Computed values

MgY2In (Fm-3m) by hybrid DFT (HSE06) (remark: doubtful: it includes the strain energy of another functional's geometry) => ΔHf -0.4 eV/atom
orthorhombic silicon diphosphide (Pnma, orthorhombic), at T = 600 K by r2SCAN+rVV10 => κL along a in a single 100 nm grain 4.1 W/m-K, phonon thermal conductivity in the b direction inside one 100 nm grain 24 W/m-K, grain-interior phonon thermal conductivity parallel to c at 100 nm grain size 0.81 W/m-K
In4PdYb (Cmcm, orthorhombic) by DFT (r2SCAN) => Yb 5d partial density of states at the Fermi level per eV per Yb atom 0.36, Yb 4f partial density of states at the Fermi level per eV per Yb atom 0.92, Pd 4d partial density of states at the Fermi level per eV per Pd atom 0.15, In 5s partial density of states at the Fermi level per eV per In atom 0.059, In 5p partial density of states at the Fermi level per eV per In atom 0.25
In2AlP2As (P3m1), +0.8% biaxial strain in the (0001) plane by hybrid DFT (HSE06) => out-of-plane strain ε⊥ for the (0001) orientation -0.405 %
Rh2FeMgSc2 (P-3m1, trigonal), j: 0.4, double counting: fixed, bands: r2scan, kelvin: 600 by r2SCAN+DMFT at 600 K with J = 0.4 eV and a fixed double counting => magnetic-ion share of the DMFT DOS at the gap edge where that share is smaller (0 if gapless or if a wide band sets the gap) 0.00 %
Fm-3m Ir(111) on Pnma BiCuS2(001) by r2SCAN+rVV10 => minimum interfacial distance 2.27 Å, interface dipole potential 0.392 eV
holmium orthovanadate (I41/a, tetragonal), at T = 600 K by DFT (r2SCAN) => frequency at 50% cumulative lattice thermal conductivity 65 1/cm, frequency at 90% cumulative lattice thermal conductivity 296 1/cm
germanium dibromide (Fd-3m, cubic), (210) face by DFT (r2SCAN) => surface formation energy 0.1 J/m²
CoNbSc (C2/m, monoclinic) by DFT (r2SCAN) => imaginary part of the interband dielectric function at 0.5 eV 75, imaginary part of the interband dielectric function at 0.75 eV 49, imaginary part of the interband dielectric function at 1 eV 37, imaginary part of the interband dielectric function at 1.25 eV 31, imaginary part of the interband dielectric function at 1.5 eV 27, imaginary part of the interband dielectric function at 2 eV 25
MoTl2SCl5 (I4mm, tetragonal) by r2SCAN+U+rVV10 => mean atomic volume 26 Å^3/atom
PbHg3S4 (I-42m) by MACE-MPA-0 (machine-learned potential) => lowest optical phonon frequency at Γ (imaginary shown as negative) 11.01 1/cm
WHf (Pm-3m, cubic), (221) face by DFT (r2SCAN) (remark: perhaps lowered by a distortion) => surface formation energy 2.3 J/m²